Simulation summary

| formula | space group | theory | result |
|---|---|---|---|
| cubic CuNi5Se8 | F-43m | r2SCAN | volume of the conventional unit cell 1006 Å³; number of formula units Z 4; volume per atom 17.96 Å³ |
| AlB2-type B2Sc | P6/mmm | MACE-MPA-0 (a learned potential that was trained on PBE), at its own relaxed structure and not DFT's | volume of the conventional unit cell (3 atoms) 30.06 Å³ |
| triclinic CaO5PbTi | P-1 | r2SCAN | volume of the conventional unit cell (16 atoms) 207.8 Å³ |
| Ge2SiC | P-4m2 | GFN1-xTB (tight binding) | volume of the conventional unit cell 71.83 Å³; number of formula units Z 1; volume per atom 17.96 Å³ |
| monoclinic Br6Fr5K | C2/m | r²SCAN+rVV10 | volume of the conventional unit cell (24 atoms) 1134 Å³ |
| trigonal GeSi | P-3m1 | GFN1-xTB (tight binding) | volume of the conventional unit cell 92.17 Å³; number of formula units Z 2 |
| tetragonal AlCr3Pt12 | P4/mmm | r2SCAN | volume of the conventional unit cell 236.5 Å³; number of formula units Z 1 |
| orthorhombic CuV2 | Fmmm | PBEsol | volume of the conventional unit cell (Z = 4) 147.9 Å³ |
| rhombohedral CGa2S | R3m | PBE | volume of the conventional unit cell (hexagonal axes, 12 atoms) 200.7 Å³; volume per atom 16.72 Å³ |
| TiGe2SiO8 | Pmmn | r2SCAN | volume of the conventional unit cell (24 atoms) 221.6 Å³ |
| tetragonal Lu4ReTe2 | P4/mmm | r²SCAN+rVV10 | volume of the conventional unit cell 176.3 Å³; number of formula units Z 1 |
| tetragonal AgAlIrNb | P4_2/mmc | OFR2 | volume of the conventional unit cell (Z = 2) 125.6 Å³ |